Computed values

GGA-PBEsol predicts that Ta2ZrN3 (P-62c) has a unit cell volume of 141.2 Å³ and a number of formula units Z of 2. r²SCAN gives Sc2Nb3Si3 (Amm2) a unit cell volume (32 atoms) of 553.9 Å³ and a volume per atom of 17.31 Å³. PET-MAD-S 1.6+D3(BJ) (machine-learned potential) predicts that Xe (P63/mmc) has a volume of the unit cell (2 atoms) of 116.8 Å³. r2SCAN+D3(BJ) gives ZnBiCl (Cmcm) a unit cell volume (12 atoms) of 335.9 Å³ and a volume per atom of 27.99 Å³. r2SCAN+rVV10 gives RbPt2RhSe6 (P-31m) a unit cell volume of 285.6 Å³ and a number of atoms in the cell of 10. PBE+D3(BJ) predicts that Ga2TeSe (Cm) has a unit cell volume (8 atoms) of 212.6 Å³. GGA-PBEsol predicts that MgCdZnO3 (P-3m1) has a conventional cell volume (12 atoms) of 128.0 Å³. r2SCAN+rVV10 predicts that Ca2AuP (R-3m) has a unit cell volume (hexagonal axes) of 313.4 Å³ and a number of formula units Z of 3. r2SCAN+rVV10 predicts that HgThCl6 (R-3) has a cell volume V (hexagonal axes) of 672.5 Å³ and a number of atoms in the cell of 24. r²SCAN gives Hf2FeCo4Ni2 (C2) a volume of the conventional unit cell (Z = 2) of 230.4 Å³ and a volume per atom of 12.80 Å³. PET-OMAD-S (machine-learned potential) gives Pt3Rh (Pm-3m) a cell volume (4 atoms) of 58.44 Å³. HISS predicts that LuTa2Ru3 (P4/mmm) has a unit cell volume of 97.92 Å³ and a number of formula units Z of 1. r²SCAN gives K2PdO2 (Immm) a cell volume V (Z = 2) of 161.6 Å³. WC predicts that Rb2NaInI4 (P2/m) has a volume of the unit cell of 339.8 Å³ and a number of atoms in the cell of 8. EAM (force field) gives MoWPt2 (C2/m) a unit cell volume of 261.8 Å³ and a number of formula units Z of 4. PET-OMAD-S (machine-learned potential) gives IrRhCuGa (F-43m) a volume of the conventional unit cell of 208.0 Å³ and a number of atoms in the cell of 16. GGA-PBEsol predicts that La2SbTe (P4/mmm) has a unit cell volume (Z = 1) of 132.3 Å³. PET-OMAD-S (machine-learned potential) predicts that Nb4ZnSi (P4/mcc) has a unit cell volume (Z = 2) of 193.8 Å³. r²SCAN gives YZnGa (P63/mmc) a unit-cell volume (Z = 2) of 120.6 Å³ and a volume per atom of 20.10 Å³. optB86b-vdW predicts that SrHI3O9 (P21/c) has a conventional cell volume (56 atoms) of 818.2 Å³ and a volume per atom of 14.61 Å³. r2SCAN+D4 gives H3IO3·H2O (P21) a unit-cell volume (20 atoms) of 238.0 Å³. EAM (force field) predicts that CoPtCu (I4mm) has a volume of the unit cell of 73.53 Å³, a number of formula units Z of 2 and a volume per atom of 12.25 Å³. r²SCAN predicts that antifluorite Rb2S has a conventional cell volume of 470.0 Å³ and a number of formula units Z of 4. r²SCAN gives LiRuB (P-421m) a volume of the unit cell (Z = 4) of 151.7 Å³.